Calculated properties

compound & space group & functional & remark & result \\
\hline
cubic ruthenium metal (Ru) & Fm-3m, no. 225 & r2SCAN+rVV10 & - & unit-cell volume 54.07 Å³; number of atoms in the cell 4 \\
BaCaNH & P63mc & HSE06 hybrid DFT & - & unit-cell volume 154.6 Å³; number of formula units Z 2; volume per atom 19.32 Å³ \\
cubic MnPtSb (manganese platinum antimonide) & F-43m, no. 216 & PET-OMat-S (machine-learned potential) & - & unit-cell volume (12 atoms) 241.7 Å³ \\
GaPbIO6 & P312 & r2SCAN+rVV10 & - & unit-cell volume (Z = 1) 123.4 Å³ \\
HfTa2O6 & P-3m1 & MACE-MPA-0 (machine-learned potential) & doubtful: it relaxed to a cell whose proportions differ from the given one's by over 8% & unit-cell volume 95.24 Å³; number of formula units Z 1 \\
tetragonal intermetallic Ca5LaIn4 & P4/mmm, no. 123 & r2SCAN meta-GGA & - & unit-cell volume 308.7 Å³; number of atoms in the cell 10; volume per atom 30.87 Å³ \\
La3Ni3Bi4 & I-43d & r2SCAN meta-GGA & - & unit-cell volume (Z = 4) 987.2 Å³; volume per atom 24.68 Å³ \\
CsAlO2 & I41/amd & r2SCAN meta-GGA & - & unit-cell volume 1290 Å³; number of atoms in the cell 64; volume per atom 20.16 Å³ \\